Calculated properties

YMg₂Cu₉ (#194) was studied in r²SCAN, where its elastic constant (C11) equals 176 GPa, its elastic constant (C12) equals 82.6 GPa, its elastic constant (C13) equals 76.8 GPa, its elastic constant (C33) equals 190 GPa and its elastic constant (C44) equals 42.5 GPa.
Within PET-MAD-S 1.6 (machine-learned potential), Rb₂MgGeS₄ (#121) is found to have an elastic constant C44 of 11.21 GPa, a Poisson's ratio (Hill average) of 0.261, a longitudinal speed of sound in a polycrystal of 3.894 km/s, a transverse speed of sound in a polycrystal of 2.216 km/s and an elastic Debye temperature of 247.3 K.
LaRhPtAl₅ (#44) was studied in r²SCAN, where its interband ε2 (0.5 eV) equals 41, its interband ε2 (0.75 eV) equals 39, its interband ε2 (1 eV) equals 33, its interband ε2 (1.25 eV) equals 27, its interband ε2 (1.5 eV) equals 22 and its interband ε2 (2 eV) equals 18.
Within r²SCAN, CsNaGa2H8 (R-3) is found to have a rms displacement at 298 K (H, c) of 0.275 Å and a rms displacement at 298 K (H, perpendicular to c) of 0.266 Å.